Calculated properties

DFT (r2SCAN) run on Rb2AmTa2O7 (I4/mmm) finished: theoretical energy gap = 0.0 eV
hybrid DFT (HSE06) run on Ba2NiPdSb2 (P-6m2) finished: theoretical energy gap = 0.0 eV
r2SCAN+rVV10 run on YAlSi (I41md), no spin finished: theoretical energy gap = 0.0 eV
DFT (r2SCAN) run on Zr2Si2TeS (P4mm) finished: theoretical energy gap = 0.0 eV
r2SCAN+U run on SrMn2(P2O7)2 (P-1) finished: theoretical energy gap = 1.6 eV
hybrid DFT (HSE06) run on CuC3N4H5S (P2_1/c) finished: theoretical energy gap = 3.8 eV
hybrid DFT (HSE06) run on Li3Nd3W2O12 (Ia-3d) (remark: 4f levels left out) finished: theoretical energy gap = 4.8 eV
hybrid DFT (HSE06) run on Au4InSnSb2 (I4/mmm), (100) slab, film 14.1 angstroms in thickness finished: theoretical energy gap = 0.0 eV